First-principles data

At the r2SCAN level, Hf8Bi (space group I4/mmm) shows an electrons outside the atoms per formula unit of 0.16.
According to r2SCAN, C14 FeBe2 has an electrons outside the atoms per formula unit of 1.99.
According to r2SCAN, La10Sn3Te3 (space group P-62m) has an electrons outside the atoms per formula unit of 0.04.
According to r2SCAN, La6Ag2N (space group P21/c) has an electrons outside the atoms per formula unit of 0.20.
According to r2SCAN, Y6PdAl (space group I4/mmm) has an electrons outside the atoms per formula unit of 0.26.
At the r2SCAN level, Sc12Co6Ga (space group Im-3) shows an electrons outside the atoms per formula unit of 1.17.
At the r2SCAN level, Y5InGa2 (space group I4/mcm) shows an electrons outside the atoms per formula unit of 0.04.
At the r2SCAN level, PtBe12 (space group I4/mmm) shows an electrons outside the atoms per formula unit of 12.95.
At the r2SCAN level, Ca5C2Se (space group Cm) shows an electrons outside the atoms per formula unit of 0.48.
According to r2SCAN, Ca5Cu2Au (space group I4/mcm) has an electrons outside the atoms per formula unit of 0.06.
At the r2SCAN level, SrCaAl (space group C2/m) shows an electrons outside the atoms per formula unit of 0.04.
According to r2SCAN, Sr6Ni2Ag (space group Immm) has an electrons outside the atoms per formula unit of 0.56.
According to r2SCAN, Y12Co6Ag (space group Im-3) has an electrons outside the atoms per formula unit of 1.44.
At the r2SCAN level, Rb8Au2HgO (space group P-1) shows an electrons outside the atoms per formula unit of 0.02.
At the r2SCAN+rVV10 level, Ba6P2N (space group P21/c) shows an electrons outside the atoms per formula unit of 0.14.
According to r2SCAN, HfZr (space group P-6m2) has an electrons outside the atoms per formula unit of 0.04.
According to r2SCAN, Ca2Mg2Al15 (space group R-3m) has an electrons outside the atoms per formula unit of 0.05.
According to r2SCAN, Sc4ZrPd (space group P4/mmm) has an electrons outside the atoms per formula unit of 0.22.
According to r2SCAN, La12Ni6Te (space group Im-3) has an electrons outside the atoms per formula unit of 0.45.